Calculated properties

double perovskite Sr<sub>2</sub>CaMoO<sub>6</sub>, V<sub>O</sub> defect, crystallographic site 4e, x/a = 0.36, y/b = 0.23, z/c = 0.05
functional: r2SCAN with HSE06 band edges
remark: further charges may be stable
emission FWHM at 300 K for hole capture in charge state +1: 0.63 eV

CdSiP2 (I-42d), Si on P's site
functional: r2SCAN with HSE06 band edges
PL FWHM (300 K, electron capture, initial charge 0): 0.24 eV